SnVS2 (R-3m, rhombohedral); DFT-r2SCAN; states at Fermi level with spin-orbit coupling 0.49 per eV per atom
CeY2PuP4 (P2/m, monoclinic); DFT-r2SCAN; states at Fermi level with spin-orbit coupling 0.59 per eV per atom
Pd5CuSn2 (Pbam, orthorhombic); DFT-r2SCAN; states at Fermi level with spin-orbit coupling 0.42 per eV per atom
Sr5BiNi2O10 (I4/mmm, tetragonal); DFT-r2SCAN; states at Fermi level with spin-orbit coupling 0.07 per eV per atom
PbBiMnO6 (P-31c, trigonal); DFT-r2SCAN; states at Fermi level with spin-orbit coupling 0.24 per eV per atom
Sr6Ag5Au (Cmmm); DFT-r2SCAN; states at Fermi level with spin-orbit coupling 0.79 per eV per atom
CaMgSb (I4/mmm, tetragonal); r2SCAN+rVV10; states at Fermi level with spin-orbit coupling 0.21 per eV per atom
Fe2WAl (Fm-3m, cubic); DFT-r2SCAN; states at Fermi level with spin-orbit coupling 0.36 per eV per atom; cohesive energy with spin-orbit coupling 5.20 eV/atom